Simulation summary

Formula; Symmetry; Method; Result
Ge1 In2 S2 Te2; Imm2; MACE-MPA-0 (machine-learned potential); cell volume V (14 atoms) 377.9 Å³
Hg1 S2 Sn1; R3̄m; PET-OMat-S (machine-learned potential); "cell volume V (hexagonal axes) 557.4 Å³; number of formula units Z 6"
Ag1 Pt1 Y2; P4/mmm; TM; "cell volume V 88.10 Å³; number of formula units Z 1; volume per atom 22.03 Å³"
F2 Hg3; Fdd2; r2SCAN+D4; cell volume V (Z = 8) 811.2 Å³
RbAlGeO4; Cc; GGA-PBE; cell volume V (Z = 4) 465.4 Å³
Mo1 O4 W1; Pmc2₁; r2SCAN+U; "cell volume V 155.4 Å³; number of atoms in the cell 12"
C1 Hf2 N2 Nb2; Imm2; DFT-LDA; "cell volume V 173.3 Å³; number of formula units Z 2"
Pd1 V2; P4/nmm; revTPSS; "cell volume V 81.61 Å³; number of atoms in the cell 6"